Calculated properties

r2SCAN+rVV10 gives Ba4RhI4 in C2/m an energy above hull of 15 meV/atom, a cohesive energy of 3.76 eV/atom, a states at Fermi level of 0.32 per eV per atom, an unenhanced Sommerfeld coefficient of 6.84 mJ/(mol K²), a density of 4.89 g/cm³ and a formation energy with spin-orbit coupling of -1.466 eV/atom.
DFT (r2SCAN) predicts that Sc2Pt9Bi in P4/mmm has an energy above hull of 39 meV/atom, a cohesive energy of 5.88 eV/atom, a states at Fermi level of 0.51 per eV per atom, an unenhanced Sommerfeld coefficient of 14.5 mJ/(mol K²), a density of 17.37 g/cm³ and a formation energy with spin-orbit coupling of -0.701 eV/atom.
DFT (r2SCAN) gives Nb2VFe5B2 in P4/mbm an energy above hull of 170 meV/atom, a cohesive energy of 5.55 eV/atom, a states at Fermi level of 0.39 per eV per atom, an unenhanced Sommerfeld coefficient of 9.1 mJ/(mol K²) and a density of 8.10 g/cm³.
DFT (r2SCAN) gives CaPd5P in P4/mmm an energy above hull of 51 meV/atom, a cohesive energy of 4.33 eV/atom, a states at Fermi level of 0.22 per eV per atom, an unenhanced Sommerfeld coefficient of 3.64 mJ/(mol K²) and a density of 8.89 g/cm³.
DFT (r2SCAN) gives Ti2Se3 in P-31c an energy above hull of 2 meV/atom, a cohesive energy of 4.75 eV/atom, a states at Fermi level of 0.32 per eV per atom, an unenhanced Sommerfeld coefficient of 3.75 mJ/(mol K²) and a density of 5.38 g/cm³.
DFT (r2SCAN) predicts that Sr2PdIn3 in Cm has an energy above hull of 23 meV/atom, a cohesive energy of 3.13 eV/atom, a states at Fermi level of 0.31 per eV per atom, an unenhanced Sommerfeld coefficient of 4.38 mJ/(mol K²) and a density of 6.26 g/cm³.
DFT (r2SCAN) gives Ag5SbSe5 in C2/m an energy above hull of 59 meV/atom, a cohesive energy of 2.79 eV/atom, a states at Fermi level of 0.37 per eV per atom, an unenhanced Sommerfeld coefficient of 9.7 mJ/(mol K²), a density of 6.97 g/cm³ and a formation energy with spin-orbit coupling of -0.101 eV/atom.
DFT (r2SCAN) predicts that LaZr2Si4 in Immm has an energy above hull of 98 meV/atom, a cohesive energy of 5.62 eV/atom, a states at Fermi level of 0.39 per eV per atom, an unenhanced Sommerfeld coefficient of 6.44 mJ/(mol K²) and a density of 5.35 g/cm³.
DFT (r2SCAN) gives SrLaRu2Si2 in P4mm an energy above hull of 54 meV/atom, a cohesive energy of 5.34 eV/atom, a states at Fermi level of 0.60 per eV per atom, an unenhanced Sommerfeld coefficient of 8.46 mJ/(mol K²) and a density of 5.96 g/cm³.
r2SCAN+rVV10 gives Fr2ScTe3 in Cmcm an energy above hull of 35 meV/atom, a states at Fermi level of 0.09 per eV per atom, an unenhanced Sommerfeld coefficient of 1.32 mJ/(mol K²), a density of 5.45 g/cm³ and a formation energy with spin-orbit coupling of -1.269 eV/atom.
DFT (r2SCAN) predicts that YCo2B6 in Immm has an energy above hull of 40 meV/atom, a cohesive energy of 6.09 eV/atom, a states at Fermi level of 0.26 per eV per atom, an unenhanced Sommerfeld coefficient of 5.49 mJ/(mol K²) and a density of 5.72 g/cm³.
r2SCAN+U gives Mn2FeO4 in C2/m an energy above hull of 37 meV/atom, a states at Fermi level of 0.30 per eV per atom, an unenhanced Sommerfeld coefficient of 4.97 mJ/(mol K²) and a density of 4.95 g/cm³.
r2SCAN+rVV10 gives CaAgSb2 in P4/nmm an energy above hull of 71 meV/atom, a cohesive energy of 3.28 eV/atom, a states at Fermi level of 0.51 per eV per atom, an unenhanced Sommerfeld coefficient of 4.84 mJ/(mol K²), a density of 6.48 g/cm³ and a formation energy with spin-orbit coupling of -0.539 eV/atom.
r2SCAN+rVV10 gives CuSnTe2 in P2/m an energy above hull of 73 meV/atom, a cohesive energy of 3.28 eV/atom, a states at Fermi level of 0.27 per eV per atom, an unenhanced Sommerfeld coefficient of 2.56 mJ/(mol K²), a density of 6.45 g/cm³ and a formation energy with spin-orbit coupling of -0.116 eV/atom.
DFT (r2SCAN) predicts that CeSn2S4 in Cmcm has an energy above hull of 108 meV/atom, a cohesive energy of 4.26 eV/atom, a states at Fermi level of 0.77 per eV per atom, an unenhanced Sommerfeld coefficient of 12.74 mJ/(mol K²), a density of 4.91 g/cm³ and a formation energy with spin-orbit coupling of -1.069 eV/atom.
DFT (r2SCAN) predicts that La4Zn3 in R-3m has an energy above hull of 75 meV/atom, a cohesive energy of 3.09 eV/atom, a states at Fermi level of 1.17 per eV per atom, an unenhanced Sommerfeld coefficient of 19.25 mJ/(mol K²) and a density of 6.16 g/cm³.
DFT (r2SCAN) predicts that Ta2IrB2 in Immm has an energy above hull of 58 meV/atom, a cohesive energy of 7.85 eV/atom, a states at Fermi level of 0.42 per eV per atom, an unenhanced Sommerfeld coefficient of 5.00 mJ/(mol K²), a density of 16.03 g/cm³ and a formation energy with spin-orbit coupling of -0.769 eV/atom.
DFT (r2SCAN) gives Zr5Fe4Au in P4/mmm an energy above hull of 125 meV/atom, a cohesive energy of 5.20 eV/atom, a states at Fermi level of 0.75 per eV per atom, an unenhanced Sommerfeld coefficient of 17.6 mJ/(mol K²), a density of 8.38 g/cm³ and a formation energy with spin-orbit coupling of -0.153 eV/atom.
DFT (r2SCAN) predicts that Hf3Fe2Ag in P4/mmm has an energy above hull of 89 meV/atom, a cohesive energy of 5.31 eV/atom, a states at Fermi level of 0.52 per eV per atom, an unenhanced Sommerfeld coefficient of 7.32 mJ/(mol K²), a density of 12.23 g/cm³ and a formation energy with spin-orbit coupling of -0.100 eV/atom.
DFT (r2SCAN) gives Sr2Pt5Si4 in Fmmm an energy above hull of 99 meV/atom, a cohesive energy of 5.49 eV/atom, a states at Fermi level of 0.44 per eV per atom, an unenhanced Sommerfeld coefficient of 11.4 mJ/(mol K²), a density of 10.05 g/cm³ and a formation energy with spin-orbit coupling of -0.859 eV/atom.
DFT (r2SCAN) predicts that Sc2Co3Ge5 in C2/c has an energy above hull of 14 meV/atom, a cohesive energy of 4.59 eV/atom, a states at Fermi level of 0.35 per eV per atom, an unenhanced Sommerfeld coefficient of 8.2 mJ/(mol K²) and a density of 6.96 g/cm³.
DFT (r2SCAN) gives BaIrSn3 in I4mm an energy above hull of 0.0 meV/atom, a cohesive energy of 4.37 eV/atom, a states at Fermi level of 0.35 per eV per atom, an unenhanced Sommerfeld coefficient of 4.10 mJ/(mol K²), a density of 8.54 g/cm³ and a formation energy with spin-orbit coupling of -0.575 eV/atom.
DFT (r2SCAN) predicts that Ta5Al4 in P6_3/mcm has an energy above hull of 78 meV/atom, a cohesive energy of 6.26 eV/atom, a states at Fermi level of 0.33 per eV per atom, an unenhanced Sommerfeld coefficient of 7.02 mJ/(mol K²), a density of 11.21 g/cm³ and a formation energy with spin-orbit coupling of -0.252 eV/atom.
DFT (r2SCAN) predicts that TbNiBC in P4/nmm has an energy above hull of 0.0 meV/atom, a states at Fermi level of 0.17 per eV per atom, an unenhanced Sommerfeld coefficient of 1.60 mJ/(mol K²) and a density of 8.24 g/cm³.
DFT (r2SCAN) predicts that Ba2Pt4Ga3Ge in P-4m2 has an energy above hull of 53 meV/atom, a cohesive energy of 4.77 eV/atom, a states at Fermi level of 0.53 per eV per atom, an unenhanced Sommerfeld coefficient of 12.5 mJ/(mol K²), a density of 10.59 g/cm³ and a formation energy with spin-orbit coupling of -0.827 eV/atom.
r2SCAN+rVV10 gives BaAu2AlSe4 in I222 an energy above hull of 57 meV/atom, a cohesive energy of 4.00 eV/atom, a states at Fermi level of 0.31 per eV per atom, an unenhanced Sommerfeld coefficient of 5.84 mJ/(mol K²), a density of 7.06 g/cm³ and a formation energy with spin-orbit coupling of -0.937 eV/atom.
DFT (r2SCAN) predicts that YAuAl4Si2 in R-3m has an energy above hull of 0.0 meV/atom, a cohesive energy of 4.36 eV/atom, a states at Fermi level of 0.20 per eV per atom, an unenhanced Sommerfeld coefficient of 3.68 mJ/(mol K²), a density of 4.82 g/cm³ and a formation energy with spin-orbit coupling of -0.471 eV/atom.
DFT (r2SCAN) gives Ba2AlSn2 in C2/m an energy above hull of 64 meV/atom, a cohesive energy of 3.46 eV/atom, a states at Fermi level of 0.45 per eV per atom, an unenhanced Sommerfeld coefficient of 5.25 mJ/(mol K²), a density of 4.95 g/cm³ and a formation energy with spin-orbit coupling of -0.623 eV/atom.
DFT (r2SCAN) predicts that CaLaPdAu in Amm2 has an energy above hull of 3 meV/atom, a cohesive energy of 4.23 eV/atom, a states at Fermi level of 0.64 per eV per atom, an unenhanced Sommerfeld coefficient of 6.04 mJ/(mol K²), a density of 7.86 g/cm³ and a formation energy with spin-orbit coupling of -0.853 eV/atom.
DFT (r2SCAN) predicts that V6Cr5Ir in Immm has an energy above hull of 34 meV/atom, a cohesive energy of 4.55 eV/atom, a states at Fermi level of 0.59 per eV per atom, an unenhanced Sommerfeld coefficient of 16.6 mJ/(mol K²), a density of 8.15 g/cm³ and a formation energy with spin-orbit coupling of -0.169 eV/atom.
DFT (r2SCAN) gives NaAu2 in Fd-3m an energy above hull of 0.0 meV/atom, a cohesive energy of 3.03 eV/atom, a states at Fermi level of 0.25 per eV per atom, an unenhanced Sommerfeld coefficient of 1.77 mJ/(mol K²), a density of 11.46 g/cm³ and a formation energy with spin-orbit coupling of -0.390 eV/atom.
r2SCAN+rVV10 gives K2Mo3As3 in P-6m2 an energy above hull of 0.0 meV/atom, a cohesive energy of 4.05 eV/atom, a states at Fermi level of 0.35 per eV per atom, an unenhanced Sommerfeld coefficient of 6.64 mJ/(mol K²) and a density of 5.04 g/cm³.